Calculated properties

Sc2HfPd (P4/mmm) was studied in PBEsol+DMFT, where its electronic heat capacity coefficient γ equals 12.760 mJ/(mol K²).

B11 CuTi was studied in DFT-r2SCAN, where its isochoric heat capacity (50 K) equals 10.0 J/(mol K), its isochoric heat capacity (100 K) equals 27.6 J/(mol K), its isochoric heat capacity (200 K) equals 42.0 J/(mol K), its isochoric heat capacity (298 K) equals 46.0 J/(mol K), its isochoric heat capacity (600 K) equals 49.0 J/(mol K) and its isochoric heat capacity (1000 K) equals 49.6 J/(mol K).

NiS2 (Fd-3m, cubic) was studied in a learned potential, quasi-harmonic to first order, at constant pressure, on a structure that the potential relaxed and DFT didn't, where its heat capacity at constant pressure at 300 K by a learned potential equals 64.8 J/(mol K). In experiments on NiS2 (Pa-3), the heat capacity is 70.6 J/(mol K) (298 K).

MgV2O10P2 (C2/m, monoclinic) was studied in r2SCAN+U, where its vibrational entropy (50 K) equals 9 J/(mol K), its vibrational entropy (100 K) equals 45 J/(mol K), its vibrational entropy (200 K) equals 136 J/(mol K), its vibrational entropy (298 K) equals 222 J/(mol K), its vibrational entropy (600 K) equals 422 J/(mol K) and its vibrational entropy (1000 K) equals 596 J/(mol K).

Within PET-OMAD-S (machine-learned potential), AlP (Cmc21, orthorhombic) is found to have a mean linear thermal expansion coefficient at 300 K of 2.156 10⁻⁶/K, a mean Grüneisen parameter at 300 K of 0.317, a heat capacity at constant pressure at 300 K of 41.50 J/(mol K) and an entropy at 298.15 K of 44.00 J/(mol K). As measured, AlP (F-43m) has a heat capacity of 10 cal/(mol K) (298 K) and a standard entropy of 11.3 cal/(mol K) (298 K). As measured, AlP (zinc blende, F-43m) has a linear thermal expansion coefficient of 4.5 10⁻⁶/K.

MgSe2O7 (P-1, triclinic) was studied in DFT-r2SCAN, where its vibrational entropy (50 K) equals 19 J/(mol K), its vibrational entropy (100 K) equals 59 J/(mol K), its vibrational entropy (200 K) equals 136 J/(mol K), its vibrational entropy (298 K) equals 201 J/(mol K), its vibrational entropy (600 K) equals 342 J/(mol K) and its vibrational entropy (1000 K) equals 461 J/(mol K).

Within r2SCAN+rVV10, amorphous Ge13Sb5Se82 (remark: a learned potential made the glass) is found to have a vibrational entropy at 300 K of 5.16 k_B per atom and a zero-point energy of 25.8 meV/atom.

MoBaS3 (P21/m, monoclinic) was studied in PET-MAD, harmonic, on a structure that the potential relaxed and DFT didn't, where its ratio of the lowest phonon gap's upper edge to its lower (1 if there is no gap) by a learned potential equals 1.1, its zero-point energy by a learned potential equals 39.9 meV per atom and its vibrational entropy at 298 K by a learned potential equals 150.5 J/(mol K).